compound	space group	functional	cohesive energy from auxiliary-field quantum Monte Carlo [eV atom⁻¹]	fraction of the cohesive energy due to electron correlation [%]	experiment
CrVO4-type aluminum orthophosphate	-	AFQMC on cohesion (with the RPA's size correction)	5.86	35	-
delafossite silver aluminum oxide	R-3m	AFQMC on cohesion (with the RPA's size correction)	5.18	39	-
cotunnite-type strontium hydride	-	AFQMC on cohesion (with the RPA's size correction)	2.75	24	cohesive energy = 2.69 eV per atom
Mg2 N2 Sr1	P-3m1	AFQMC on cohesion (with the RPA's size correction)	3.78	48	-